{"formula": "HfNb2Ru5B2", "sg": "Cmmm", "xc": "r2SCAN", "unit cell volume (40 atoms) [Å³]": 538.8}
{"formula": "zinc-blende CuCl", "sg": "F-43m", "xc": "GFN1-xTB (tight binding)", "volume of the conventional unit cell [Å³]": 167.1, "number of formula units Z": 4}
{"formula": "tetragonal CoBaS2", "xc": "PET-OMat-S (machine-learned potential)", "volume of the conventional unit cell (Z = 2) [Å³]": 174.6, "volume per atom [Å³]": 21.83}
{"formula": "MnMgRbCsF6", "sg": "Pmmm, orthorhombic", "xc": "PBEsol", "cell volume (Z = 1) [Å³]": 146.7}
{"formula": "TaO", "sg": "Fm-3m", "xc": "LDA", "volume of the unit cell [Å³]": 85.00, "number of atoms in the cell": 8}
{"formula": "AgW4", "sg": "I4/m, tetragonal", "xc": "EAM (force field)", "cell volume (10 atoms) [Å³]": 165.2}
{"formula": "Mo", "sg": "Im-3m, cubic", "xc": "r2SCAN", "cell volume V (2 atoms) [Å³]": 31.38, "volume per atom [Å³]": 15.69}
{"formula": "AlGaLa2O6", "sg": "R-3, rhombohedral", "xc": "MACE-MPA-0 (machine-learned potential)", "cell volume V (hexagonal axes) [Å³]": 349.3, "number of formula units Z": 3}